First-principles data

When Bi2SCl (R-3m) (temperature: 300) is calculated with scattering in proportion to the density of states in r²SCAN with spin-orbit coupling, the S (undoped, T = 300 K, τ⁻¹ ∝ DOS) is 20 μV/K.